r2SCAN, at 300 K with vibrations run on La3B2N4 in Immm, No. 71 finished: V(300 K) from r2SCAN with phonon contributions = 14.40 A^3/atom